compound & space group & method & remark & total magnetic moment [μB per formula unit] \\
\hline
TiVO$_{4}$ (titanium vanadium oxide) & #109 & r2SCAN & - & 1.00 \\
HfOS & #198 & r2SCAN & - & 0.00 \\
intermetallic Mo$_{4}$Rh$_{8}$Co$_{3}$Ir & #8 & r2SCAN & another spin order may be lower & 4.59 \\
HfV$_{3}$O$_{8}$ (hafnium vanadium oxide) & #6 & LDA+U & another spin order may be lower & 3.0 \\
Ca2Pd2Bi & Immm & r2SCAN & - & 0.00 \\
VMo2O8 & P-3m1 & r2SCAN+rVV10 & another spin order may be lower & 1.00 \\
Ti$_{6}$N$_{5}$ (titanium nitride) & #12 & r2SCAN & - & 0.00 \\
Cs$_{2}$KCu$_{2}$Cl$_{6}$ (cesium potassium copper chloride) & #12 & r2SCAN+U+rVV10 & - & 1.00 \\